crystal; symmetry; functional; result
Rb₃VO₈C; Cm, monoclinic; r2SCAN; "bandgap pressure coefficient αP 19.7 meV/GPa; calculated band gap volume deformation potential -0.56 eV; calculated direct band gap deformation potential ∂Eg,dir/∂ln V -0.78 eV; bulk modulus B 28.3 GPa"
C₉H₉N₃O₆RbS₂V; P-1, triclinic; r²SCAN+rVV10; "bandgap pressure coefficient αP -70.5 meV/GPa; calculated band gap volume deformation potential 1.15 eV; calculated direct band gap deformation potential ∂Eg,dir/∂ln V 1.05 eV; bulk modulus B 16.3 GPa"
Y₁₅GdO₂₄; C2, monoclinic; r2SCAN; "bandgap pressure coefficient αP 19.7 meV/GPa; calculated band gap volume deformation potential -2.92 eV; calculated direct band gap deformation potential ∂Eg,dir/∂ln V -3.31 eV; logarithmic derivative of the magnetic moment with respect to volume 0.01; bulk modulus B 149 GPa"
Pt₂PdFeO₆; Cmmm, orthorhombic; r²SCAN+U; "bandgap pressure coefficient αP 15.0 meV/GPa; calculated band gap volume deformation potential -3.24 eV; calculated direct band gap deformation potential ∂Eg,dir/∂ln V -3.24 eV; logarithmic derivative of the magnetic moment with respect to volume 0.04; bulk modulus B 215 GPa"